DFT results

Q: What does DFT-PBEsol give for Hf3Si2 [P4/mbm, no. 127]?
A: The unit cell volume (10 atoms) is 175.6 Å³.

Q: What does DFT (LDA) give for NaYO2 [P63/mmc, no. 194]?
A: The volume of the conventional unit cell is 106.8 Å³, the number of atoms in the cell is 8 and the volume per atom is 13.35 Å³.

Q: What does r²SCAN+U+rVV10 give for AgVI3 [C2/m, no. 12]?
A: The conventional cell volume (20 atoms) is 671.8 Å³.

Task: estimate the DFT-r2SCAN result for FeCoSi [P63/mmc, no. 194] (remark: doubtful).
Answer: unit cell volume 67.12 Å³ and number of atoms in the cell 6

Q: What does r²SCAN+U give for CuFeGe2O6 [C2/c, no. 15]?
A: The conventional cell volume is 457.6 Å³ and the number of formula units Z is 4.

Q: What does SevenNet-l3i5 (machine-learned potential) give for SrTi2HfO6 [R32, no. 155]?
A: The volume of the unit cell (hexagonal axes, Z = 3) is 354.5 Å³.

Q: What does HSE12s give for Z-phase TaCrN?
A: The conventional cell volume (6 atoms) is 64.90 Å³.

Task: estimate the DFT-PBEsol result for MgNiTe4 [P21/c].
Answer: volume of the unit cell 297.0 Å³ and number of formula units Z 2

Task: estimate the DFT-PBEsol result for Sc3ZrSb2 [P-4m2, no. 115].
Answer: cell volume 134.7 Å³, number of atoms in the cell 6 and volume per atom 22.45 Å³

Task: estimate the SevenNet-0 (machine-learned potential) result for diamond cubic Si.
Answer: unit cell volume (8 atoms) 163.1 Å³

Q: What does DFT-HSE06 give for MnFeZn4 [Immm, no. 71]?
A: The unit cell volume (12 atoms) is 175.2 Å³.

Task: estimate the DFT-PBE result for In6PNAs2Sb2 [P1, no. 1].
Answer: cell volume (12 atoms) 339.2 Å³

Task: estimate the r²SCAN+rVV10 result for Rb2AuI [R-3m, no. 166].
Answer: unit cell volume (hexagonal axes, Z = 3) 532.9 Å³

Task: estimate the r²SCAN+U result for Na4FeO4 [P-1].
Answer: volume of the unit cell (18 atoms) 237.8 Å³

Q: What does DFT-PBEsol give for RhIn2 [Fmmm, no. 69] (remark: doubtful: it relaxed to a cell whose proportions differ from the given one's by over 8%)?
A: The unit-cell volume is 498.5 Å³ and the number of formula units Z is 8.

Task: estimate the DFT-PBE result for cubic perovskite CaZrO3.
Answer: volume of the unit cell 70.75 Å³ and number of atoms in the cell 5